Calculated properties

Q: What does r2SCAN meta-GGA give for Sn2ZrBa3O9 (P-3m1)?
A: The isochoric heat capacity (50 K) is 63 J/(mol K), the isochoric heat capacity (100 K) is 156 J/(mol K), the isochoric heat capacity (200 K) is 261 J/(mol K), the isochoric heat capacity (298 K) is 308 J/(mol K), the isochoric heat capacity (600 K) is 354 J/(mol K) and the isochoric heat capacity (1000 K) is 366 J/(mol K).

Q: What does r2SCAN+U give for WMnCa2O6 (R3)?
A: The isochoric heat capacity (50 K) is 30 J/(mol K), the isochoric heat capacity (100 K) is 85 J/(mol K), the isochoric heat capacity (200 K) is 160 J/(mol K), the isochoric heat capacity (298 K) is 197 J/(mol K), the isochoric heat capacity (600 K) is 233 J/(mol K) and the isochoric heat capacity (1000 K) is 243 J/(mol K).

Task: estimate the r2SCAN meta-GGA result for Cu2SiSe2S (Cmc21).
Answer: isochoric heat capacity (50 K) 43.2 J/(mol K), isochoric heat capacity (100 K) 86.4 J/(mol K), isochoric heat capacity (200 K) 123.6 J/(mol K), isochoric heat capacity (298 K) 136.2 J/(mol K), isochoric heat capacity (600 K) 145.8 J/(mol K) and isochoric heat capacity (1000 K) 148.2 J/(mol K)

Q: What does r2SCAN meta-GGA give for Ga3CuP2Se2 (P-4m2)?
A: The isochoric heat capacity (50 K) is 51.2 J/(mol K), the isochoric heat capacity (100 K) is 109.6 J/(mol K), the isochoric heat capacity (200 K) is 163.2 J/(mol K), the isochoric heat capacity (298 K) is 181.6 J/(mol K), the isochoric heat capacity (600 K) is 194.4 J/(mol K) and the isochoric heat capacity (1000 K) is 197.6 J/(mol K).